Computed values

compound, symmetry, system, functional, net magnetization [Bohr magnetons per atom]
Zn6Sc5N9, P-3m1, -, r2SCAN meta-GGA, 0.00
ScMnCu4Al2, P4/mmm, -, r2SCAN meta-GGA, 0.46
RuNiGe, P4/nmm, -, AM05, 0.16
PdSeF6, R-3, -, r2SCAN meta-GGA, 0.00
GaTi2SiN5, P-1, -, r2SCAN meta-GGA, 0.00
LaFe2Zn2C, P4/mmm, on the lattice of LaRu2Zn2C, r²SCAN+rVV10, 0.78
CsTiSe2, C2/c, "-3% biaxial strain in the (100) plane, other dimensions held", LAK, 0.25
LaFePdSi2, I-4m2, -, r2SCAN meta-GGA, 0.00